DFT results

According to r2SCAN+rVV10 with HSE06 band edges, an AlOCl/MoSe₂ van der Waals heterostructure (remark: this method failed a lab check: barrier for holes) has a VBM of the bottom layer relative to the top layer of 3.29 eV.
According to r2SCAN+rVV10 with HSE06 band edges, a Sb₂Te₂Se/PbI₂ van der Waals heterostructure (remark: this method failed a lab check: barrier for holes) has a VBM of the bottom layer relative to the top layer of -1.61 eV.
At the r2SCAN+rVV10 with HSE06 band edges level, a Bi₂Te₂Se/HfNBr van der Waals heterostructure (remark: this method failed a lab check: barrier for holes) shows a VBM of the bottom layer relative to the top layer of -1.380 eV.
According to r2SCAN+rVV10 with HSE06 band edges, a TiNBr/ZnPS₃ van der Waals heterostructure (remark: this method failed a lab check: barrier for holes) has a VBM of the bottom layer relative to the top layer of 0.196 eV.
According to r2SCAN+rVV10 with HSE06 band edges, a GaTe/SnS₂ van der Waals heterostructure (remark: this method failed a lab check: barrier for holes) has a VBM of the bottom layer relative to the top layer of -1.713 eV.
At the r2SCAN+rVV10 with HSE06 band edges level, GeH on PbI2 (remark: this method failed a lab check: barrier for holes) shows a VBM of the bottom layer relative to the top layer of -1.669 eV.
At the r2SCAN+rVV10 with HSE06 band edges level, BiOBr on SnSe2 (remark: this method failed a lab check: barrier for holes) shows a VBM of the bottom layer relative to the top layer of 1.429 eV.
According to r2SCAN+rVV10 with HSE06 band edges, a MoSTe/phosphorene van der Waals heterostructure (remark: this method failed a lab check: barrier for holes) has a VBM of the bottom layer relative to the top layer of -0.575 eV.
According to r2SCAN+rVV10 with HSE06 band edges, a CaFI/MoSSe van der Waals heterostructure (remark: this method failed a lab check: barrier for holes) has a VBM of the bottom layer relative to the top layer of 1.47 eV.
According to r2SCAN+rVV10 with HSE06 band edges, MoSi2N4 on HfNI (remark: this method failed a lab check: barrier for holes) has a VBM of the bottom layer relative to the top layer of 0.786 eV.
According to r2SCAN+rVV10 with HSE06 band edges, PtSSe on Mo0.75W0.25Se2 (remark: this method failed a lab check: barrier for holes) has a VBM of the bottom layer relative to the top layer of 0.452 eV.
At the r2SCAN+rVV10 with HSE06 band edges level, PtSeS on PtTeSe (remark: this method failed a lab check: barrier for holes) shows a VBM of the bottom layer relative to the top layer of 0.978 eV.
At the r2SCAN+rVV10 with HSE06 band edges level, a GeS/WSi₂N₄ van der Waals heterostructure (remark: this method failed a lab check: barrier for holes) shows a VBM of the bottom layer relative to the top layer of -0.236 eV.
At the r2SCAN+rVV10 with HSE06 band edges level, a CdCl₂/Bi₂Te₂S van der Waals heterostructure (remark: this method failed a lab check: barrier for holes) shows a VBM of the bottom layer relative to the top layer of 3.28 eV.
At the r2SCAN+rVV10 with HSE06 band edges level, an In2Se3-tet/arsenene van der Waals heterostructure (remark: this method failed a lab check: barrier for holes) shows a VBM of the bottom layer relative to the top layer of -0.215 eV.
At the r2SCAN+rVV10 with HSE06 band edges level, a GaS/ZrNBr van der Waals heterostructure (remark: this method failed a lab check: barrier for holes) shows a VBM of the bottom layer relative to the top layer of -0.188 eV.
According to r2SCAN+rVV10 with HSE06 band edges, WSi2N4 on MoTeS (remark: this method failed a lab check: barrier for holes) has a VBM of the bottom layer relative to the top layer of -0.579 eV.
At the r2SCAN+rVV10 with HSE06 band edges level, a PdSe₂/TiNBr van der Waals heterostructure (remark: unreliable, as it has next to no gap; this method failed a lab check: barrier for holes) shows a VBM of the bottom layer relative to the top layer of -0.863 eV.
According to r2SCAN+rVV10 with HSE06 band edges, a SnS₂/MgAl₂S₄ van der Waals heterostructure (remark: this method failed a lab check: barrier for holes) has a VBM of the bottom layer relative to the top layer of 1.44 eV.
According to r2SCAN+rVV10 with HSE06 band edges, a LaOBr/GeH van der Waals heterostructure (remark: this method failed a lab check: barrier for holes) has a VBM of the bottom layer relative to the top layer of 2.78 eV.
At the r2SCAN+rVV10 with HSE06 band edges level, a W₀.₇₅Mo₀.₂₅Se₂/MoSe₂ van der Waals heterostructure (remark: this method failed a lab check: barrier for holes) shows a VBM of the bottom layer relative to the top layer of -0.287 eV.